{"formula": "tetragonal CdZnS2", "sg": "I-42d", "xc": "DFT (r2SCAN)", "ordinary index of refraction n_o (E ⊥ c)": 2.350, "n_c": 2.331}
{"formula": "orthorhombic CuBSeS", "sg": "I2_12_12_1", "xc": "DFT (r2SCAN)", "refractive index for light polarized along the a axis": 2.860, "n_b": 2.928, "n_c": 2.881}
{"formula": "ZrMo2O8", "sg": "Pmn21", "xc": "DFT (r2SCAN)", "refractive index for light polarized along the a axis": 1.893, "n_b": 1.829, "n_c": 1.861}
{"formula": "hexagonal CsCa(CO3)F", "sg": "P-62m", "xc": "DFT (r2SCAN)", "ordinary index of refraction n_o (E ⊥ c)": 1.613, "n_c": 1.510}
{"formula": "hexagonal Zn2Ti3O8", "sg": "P6_3mc", "xc": "DFT (r2SCAN)", "ordinary index of refraction n_o (E ⊥ c)": 2.412, "n_c": 2.027}
{"formula": "tetragonal BST 50/50 (BaSrTi2O6)", "sg": "I4mm", "xc": "DFT (r2SCAN)", "ordinary index of refraction n_o (E ⊥ c)": 2.378, "n_c": 2.276, "measured": "Ba0.5Sr0.5TiO3 (alloy, Pm-3m): refractive index = 2.45 (film, at 470 nm, 298 K)"}
{"formula": "orthorhombic SrTeSe2", "sg": "Pmn2_1", "xc": "r2SCAN and r2SCAN+rVV10", "refractive index for light polarized along the a axis": 3.672, "n_b": 2.314, "n_c": 3.260}
{"formula": "NaY3SiS7", "sg": "P63", "xc": "DFT (r2SCAN)", "ordinary index of refraction n_o (E ⊥ c)": 2.494, "n_c": 2.525}